YAlSe3 in Pm
functional: r2SCAN+rVV10
E(VB) − E(VB−1): 0.20 eV

HgAg2OCl2 in Cmc21, #36
functional: r²SCAN
E(VB) − E(VB−1): 0.18 eV

orthorhombic perovskite neodymium gallium oxide
functional: r²SCAN
E(VB) − E(VB−1): 0.00 eV

C2H8N6NiS2 in P21/c, #14
functional: r2SCAN+rVV10
E(VB) − E(VB−1): 0.00 eV

PdK2S2 in Immm, #71
functional: r²SCAN
E(VB) − E(VB−1): 0.40 eV

C14H15BrN2O2 in C2, #5
functional: r2SCAN+rVV10
E(VB) − E(VB−1): 0.08 eV

delta-zinc dicyanoaurate(I)
functional: r²SCAN
E(VB) − E(VB−1): 0.00 eV

Ca2Al2SiO7 (dicalcium aluminosilicate) in P21, #4
functional: r²SCAN
E(VB) − E(VB−1): 0.04 eV

BaHfWN4 in P21/m
functional: r²SCAN
E(VB) − E(VB−1): 0.34 eV

cotunnite-type strontium dihydride in Pnma, #62
functional: r²SCAN
E(VB) − E(VB−1): 0.19 eV

InHg2NaS4 in I-42m, #121
functional: r2SCAN+rVV10
E(VB) − E(VB−1): 0.07 eV

AuCuCs2H6 in I4/mmm, #139
functional: r²SCAN
E(VB) − E(VB−1): 0.55 eV

Sr2SiSe4 in P21/m, #11
functional: r2SCAN+rVV10
E(VB) − E(VB−1): 0.19 eV

SiO2 (silicon(IV) oxide) in Imma, #74
functional: r²SCAN
E(VB) − E(VB−1): 0.12 eV

Sr3Sm2UN6 in C2/m
functional: r²SCAN
E(VB) − E(VB−1): 0.00 eV

CdRb2P2S6 in P21/c, #14
functional: r2SCAN+rVV10
E(VB) − E(VB−1): 0.00 eV

RhKGeO4 in Imma, #74
functional: r²SCAN
E(VB) − E(VB−1): 0.02 eV

LaBrCl2 in P21/m
functional: r2SCAN+rVV10
E(VB) − E(VB−1): 0.08 eV

KGaS2 (potassium gallium disulfide) in C2/c, #15
functional: r²SCAN
E(VB) − E(VB−1): 0.00 eV

C10H12N2O5 in P21, #4
functional: r2SCAN+rVV10
E(VB) − E(VB−1): 0.02 eV

SiP2S6 in R3, #146
functional: r2SCAN+rVV10
E(VB) − E(VB−1): 0.19 eV

ZrInAuS3 in Cmcm, #63
functional: r²SCAN
E(VB) − E(VB−1): 0.88 eV

ZnRb2PH in P21/m, #11
functional: r2SCAN+rVV10
E(VB) − E(VB−1): 0.00 eV

Cs3La3HfS8 in R-3m
functional: r2SCAN+rVV10
E(VB) − E(VB−1): 0.00 eV